1. Al5Cu4Ru (C2/m): PBEsol unit cell volume 277.8 Å³, number of formula units Z 2